r²SCAN gives CaAgTeF (P4/nmm) (+1% [001] uniaxial strain, lateral dimensions fixed) an electron effective mass of 0.26 mₑ.

r2SCAN+rVV10 predicts that C9H5N (P-1) has an electron effective mass of 2.70 mₑ.

GLLB-SC gives InAl2Sb3 (Imm2) (remark: doubtful) an electron effective mass of 0.21 mₑ.

r²SCAN gives Sr3MoO6 (P1) an electron effective mass of 2.80 mₑ.

r²SCAN predicts that GdTmCu2O4 (P-3m1) has an electron effective mass of 1.10 mₑ.

LDA gives CdC2N2S2 (C2/c) (on the lattice of CaC2N2S2) an electron effective mass of 0.76 mₑ.

PBEsol predicts that ordered Ga0.8Al0.2P (Imm2) (remark: doubtful) has an electron effective mass of 0.36 mₑ.

PBEsol gives NaAuO2 (Cmcm) (+3% uniaxial strain along [010], other dimensions held) an electron effective mass of 0.72 mₑ.

r2SCAN+rVV10 gives RbMgAlCl6 (P-31c) an electron effective mass of 0.52 mₑ.

r2SCAN+rVV10 gives K3InPa2Te6 (C2/m) an electron effective mass of 14.00 mₑ.

r2SCAN+U predicts that Li2NiF4 (Imma) has an electron effective mass of 8.80 mₑ.

PBEsol predicts that SrScAgTe3 (P21/m) (remark: doubtful: the gap is so narrow that the bands may be inverted) has an electron effective mass of 0.43 mₑ.

r²SCAN gives CsRbBi2O4 (C2) an electron effective mass of 0.96 mₑ.

mTASK predicts that Sr6PbO8 (Fm-3m) has an electron effective mass of 0.67 mₑ.

r2SCAN+rVV10 predicts that Eu(NH3)2Cl2 (C2/m) has an electron effective mass of 0.46 mₑ.

r2SCAN+rVV10 gives C8H6O4 (P21/c) an electron effective mass of 2.50 mₑ.

r²SCAN gives K2TiF6 (potassium hexafluorotitanate) (P-3m1) an electron effective mass of 32.00 mₑ.

r2SCAN+U gives RbAg2FeF8 (P-1) an electron effective mass of 3.20 mₑ.

r2SCAN+D3(BJ)-ATM gives Rb5KSOTe (P4mm) an electron effective mass of 0.50 mₑ.

vdW-DF-C09 predicts that Zn4S2SeTe (I-42m) has an electron effective mass of 0.12 mₑ.

PBEsol predicts that Zr4Fe2Pt2SbAs3 (C2) (-1.5% biaxial strain in the (100) plane) (remark: doubtful) has an electron effective mass of 0.60 mₑ.

BEEF-vdW gives NaLuTe2 (P63/mmc) an electron effective mass of 0.50 mₑ.

BLYP gives K2LaYO4 (P2/m) (remark: doubtful) an electron effective mass of 0.77 mₑ.

PBEsol predicts that ullmannite-type IrBiSe has an electron effective mass of 0.29 mₑ.

LDA predicts that alpha-germanium monosulfide (applied [010]–[001] shear of +3.6%) has an electron effective mass of 0.29 mₑ.

EV93 gives a sheet of YI3 (on the lattice of NpI3) an electron effective mass of 0.66 mₑ.

r2SCAN+rVV10 gives C24H24I2S2Si2 (P-1) an electron effective mass of 6.20 mₑ.

r2SCAN+rVV10 predicts that Tl2MnPa2S6 (C2/m) has an electron effective mass of 3.60 mₑ.

r²SCAN gives TlCr(SeO4)2 (P-3) an electron effective mass of 3.40 mₑ.

rVV10 gives C4H10Se (P1) (under biaxial strain of +0.5% in the (010) plane) (remark: doubtful) an electron effective mass of 0.93 mₑ.

r²SCAN predicts that Li2BaZrS4 (I-42m) has an electron effective mass of 1.10 mₑ.

PBEsol gives ThTlAuSe3 (Cmcm) an electron effective mass of 0.41 mₑ.